First-principles data

## LiMgBO3 (space group P-1), on the lattice of LiCdBO3
DFT-r2SCAN results
min. optical phonon freq. at Γ (imag. as negative): 99.26 cm⁻¹
relative permittivity ε_r (electronic contribution, averaged over directions): 2.522
directionally averaged long-wavelength refractive index: 1.588

## Mg3HgSe4 (space group P-43m, No. 215)
DFT-PBEsol results
min. optical phonon freq. at Γ (imag. as negative): 38.49 cm⁻¹
relative permittivity ε_r (electronic contribution, averaged over directions): 6.119
orientation-averaged phonon thermal conductivity at 300 K: 3.055 W/m·K
isotopically pure lattice thermal conductivity κ_pure at 300 K, averaged over x, y and z: 3.125 W/m·K
directionally averaged long-wavelength refractive index: 2.474
refractive index difference n_e − n_o: 0.000

## AlB3P2As2 (space group P3m1, No. 156), -2% (0001) biaxial strain
DFT-HSE06 results
min. optical phonon freq. at Γ (imag. as negative): 67.27 cm⁻¹

## Ga4N2PAs (space group R3m, No. 160), in the Al4N2PAs lattice
DFT-r2SCAN results
min. optical phonon freq. at Γ (imag. as negative): 55.89 cm⁻¹

## InGaAlBP4 (space group I-4, No. 82)
DFT-PBEsol results
min. optical phonon freq. at Γ (imag. as negative): 112.9 cm⁻¹

## Sr3PBr3 (space group Pm-3m)
DFT (LDA) results
min. optical phonon freq. at Γ (imag. as negative): -30.09 cm⁻¹

## Ba3MgO (space group Pm-3m, No. 221), -2% (001) biaxial strain
DFT-r2SCAN results
min. optical phonon freq. at Γ (imag. as negative): -66.34 cm⁻¹

## TaTiW8 (space group P-1, No. 2)
DFT-PBEsol results
min. optical phonon freq. at Γ (imag. as negative): 131.0 cm⁻¹

## In2PdNi (space group P4/mmm)
DFT-r2SCAN results
min. optical phonon freq. at Γ (imag. as negative): 48.05 cm⁻¹

## NiZrF6 (space group Fm-3m), -0.75% biaxial strain in the (001) plane
PET-OMat-S (machine-learned potential) results
min. optical phonon freq. at Γ (imag. as negative): -44.23 cm⁻¹

## rock-salt CdS (space group Fm-3m, No. 225), +1% (110) biaxial strain
DFT-PBEsol results
min. optical phonon freq. at Γ (imag. as negative): 121.4 cm⁻¹

## V8Rh (space group I4/mmm, No. 139)
DFT-PBEsol results
min. optical phonon freq. at Γ (imag. as negative): 148.1 cm⁻¹

## MgPt6Ag (space group Fm-3m, No. 225)
EAM (force field) results
min. optical phonon freq. at Γ (imag. as negative): 57.26 cm⁻¹

## TaNbCo6Al4 (space group I4/mmm, No. 139)
MACE-MPA-0 (machine-learned potential) results
min. optical phonon freq. at Γ (imag. as negative): 94.54 cm⁻¹

## Cd2Hg2S3Se (space group Amm2, No. 38)
PET-MAD-S 1.6 (machine-learned potential) results
min. optical phonon freq. at Γ (imag. as negative): 19.54 cm⁻¹
orientation-averaged phonon thermal conductivity at 300 K: 0.793 W/m·K
isotopically pure lattice thermal conductivity κ_pure at 300 K, averaged over x, y and z: 0.798 W/m·K

## Y2Rh2In (space group Immm, No. 71)
PET-OMat-S (machine-learned potential) results
min. optical phonon freq. at Γ (imag. as negative): 84.61 cm⁻¹

## KTlS (space group P3m1, No. 156)
DFT (LDA) results
min. optical phonon freq. at Γ (imag. as negative): 94.25 cm⁻¹
relative permittivity ε_r (electronic contribution, averaged over directions): 5.976
directionally averaged long-wavelength refractive index: 2.445
refractive index difference n_e − n_o: -0.260

## CsAcSSe (space group R3m, No. 160)
DFT-r2SCAN results
min. optical phonon freq. at Γ (imag. as negative): 45.02 cm⁻¹
relative permittivity ε_r (electronic contribution, averaged over directions): 4.296
directionally averaged long-wavelength refractive index: 2.073
refractive index difference n_e − n_o: -0.131

## MoPt3 (space group Pm-3m, No. 221)
DFT (LDA) results
remark: doubtful
min. optical phonon freq. at Γ (imag. as negative): 108.8 cm⁻¹

## HfNbCu (space group P4/nmm, No. 129)
DFT-PBEsol results
min. optical phonon freq. at Γ (imag. as negative): 64.36 cm⁻¹

## BaSnO3 (space group C2/m)
r2SCAN+rVV10 results
min. optical phonon freq. at Γ (imag. as negative): 57.46 cm⁻¹

## hexagonal Mn3Ge (space group P6_3/mmc, No. 194), +1.2% (11-20) biaxial strain
PET-OMat-S (machine-learned potential) results
min. optical phonon freq. at Γ (imag. as negative): 89.57 cm⁻¹

## Si7C (space group Pmm2, No. 25), in the Ge7C lattice
DFT-PBEsol results
min. optical phonon freq. at Γ (imag. as negative): 140.6 cm⁻¹

## Ge3Sn5 (space group R3m, No. 160)
DFT-PBEsol results
min. optical phonon freq. at Γ (imag. as negative): 29.41 cm⁻¹